ScTiSi, (001) film, about 7 Å thick (on the ordered crystal's own axes) / PBEsol / theoretical electronic band gap: 0.00 eV
RhNiBi₂O₆ (P2₁/c, #14) / HSE06 / theoretical electronic band gap: 0.38 eV
CeV4O12 (Pbcn) / HSE06 / theoretical electronic band gap: 3.08 eV
AlMg₂KF₈ (C2/m, #12) / HSE06 / theoretical electronic band gap: 8.84 eV